Calculated properties

Y2Ru3Si5 (P4/mnc, #128) / r2SCAN / nearest neighbours (Ru–Si) 2.39 Å / nearest neighbours (Y–Si) 2.82 Å
Mg6AgSn (P4/mmm, #123), constrained to the Mg6InSn lattice / optB88-vdW / density of states within about 0.2 eV of the Fermi level 0.383 states/eV per atom
ordered Cd0.5Zn0.5Se (P-4m2, #115), (001) surface, outermost layer half a layer of Zn, subsurface Se / r²SCAN+rVV10 / outer atoms move out from slab middle (Zn) -1.20 Å
LiVTiSe4 (Cm), (010) surface, 5.2 Å film / PBEsol / mean distance to the nearest neighbour 2.423 Å / distance between the film's outermost nuclei 4.099 Å / shortest distance between two atoms 2.312 Å